Calculated properties

Ge1 Mn6 Po4 [P4/nmm]; r2SCAN+rVV10; unit cell volume: 588.7 Å³; number of atoms in the cell: 22
Y4 Zr1 [I4/m]; SevenNet-l3i5 (machine-learned potential); unit cell volume: 302.3 Å³; number of atoms in the cell: 10
As1 Pt1 Tm1 [P6_3/mmc]; DFT (r2SCAN); unit cell volume: 233.4 Å³; number of atoms in the cell: 12
Ge1 Sb4 Sn1 Zn2 [I-4]; DFT (r2SCAN); unit cell volume: 480.1 Å³; number of formula units Z: 2
Ge4 Ni1 Pd3 Sr2 [P-4m2]; DFT (r2SCAN); unit cell volume: 193.0 Å³; number of formula units Z: 1; volume per atom: 19.30 Å³
S2 Tm3 [P-3m1]; DFT (r2SCAN); unit cell volume: 112.6 Å³; number of atoms in the cell: 5
MnAu6Zn [C2/m]; DFT (r2SCAN); unit cell volume (Z = 20): 2688 Å³
Br2 Pb1 [P6_3mc]; rVV10; unit cell volume (6 atoms): 213.1 Å³
Ca2 In1 La1 Si1 [I4mm]; PET-MAD-S 1.6 (machine-learned potential); unit cell volume: 288.1 Å³; number of atoms in the cell: 10
C15 NaPt2; DFT (r2SCAN); unit cell volume (24 atoms): 422.4 Å³
Hf1 Si2 Zr1 [Amm2]; DFT (PBEsol); unit cell volume (8 atoms): 135.5 Å³
Al2 Ga1 S6 Sc1 [R3m]; HSE06+D3; unit cell volume (hexagonal axes, Z = 3): 585.9 Å³
Ba1 O6 Pb1 Zr2 [Pmm2]; PET-OMat-S (machine-learned potential); unit cell volume: 151.2 Å³; number of formula units Z: 1
Cu1 O1 [Cccm]; DFT (r2SCAN); unit cell volume: 234.2 Å³; number of atoms in the cell: 24
Cd1 Rh2 Zr3 [Fmmm]; DFT (r2SCAN); unit cell volume (Z = 4): 513.6 Å³
AgInSeS [I212121]; r2SCAN+rVV10; unit cell volume (16 atoms): 412.5 Å³; volume per atom: 25.78 Å³
Hf1 Mo2 N4 [Pnnm]; DFT (r2SCAN); unit cell volume (Z = 2): 157.5 Å³; volume per atom: 11.25 Å³
ZrO2 [C2/m]; rigid-ion Morse (force field); unit cell volume: 361.6 Å³; number of formula units Z: 8
Au1 Cu7 [Fm-3m]; GFN1-xTB (tight binding); unit cell volume: 464.5 Å³; number of atoms in the cell: 32
Au1 Bi2 Cu1 Eu2 [P3m1]; r2SCAN+rVV10; unit cell volume: 157.8 Å³; number of atoms in the cell: 6; volume per atom: 26.30 Å³
Al1 In1 N3 Sc1 [Imm2]; DFT (PBEsol); unit cell volume: 129.3 Å³; number of atoms in the cell: 12; volume per atom: 10.78 Å³
Hf2 N2 O1 [C2/m]; hybrid DFT (HSE06); unit cell volume (Z = 4): 275.4 Å³
Ag1 O2 Sc1 [R-3m]; DFT (r2SCAN); unit cell volume (hexagonal axes): 150.4 Å³; number of formula units Z: 3
CaAl3GeS5 [P-3m1]; DFT (r2SCAN); unit cell volume: 454.6 Å³; number of atoms in the cell: 20
TaNbRu2Co2 [Imm2]; DFT (PBEsol); unit cell volume: 164.4 Å³; number of formula units Z: 2
FeSi-type CoGe; DFT-LDA; unit cell volume (8 atoms): 93.10 Å³
AlGa3As3P [R3m]; PET-MAD-S 1.6 (machine-learned potential); unit cell volume (hexagonal axes): 532.6 Å³; number of formula units Z: 3
Ba2 Br1 Cl1 Mg1 S2 [I4mm]; SevenNet-0 (machine-learned potential); unit cell volume: 418.8 Å³; number of formula units Z: 2
Mn6 Sm1 Sn6 [P6/mmm]; DFT (r2SCAN); unit cell volume: 259.3 Å³; number of formula units Z: 1; volume per atom: 19.95 Å³
Ag6 As1 Au2 [Immm]; DFT (r2SCAN); unit cell volume (18 atoms): 315.6 Å³
C2 Li1 O2 [C2/m]; PBEsol+D3(BJ); unit cell volume: 214.3 Å³; number of atoms in the cell: 20
Ba3Cd2P4 [C2/m]; DFT (PBEsol); unit cell volume: 451.7 Å³; number of formula units Z: 2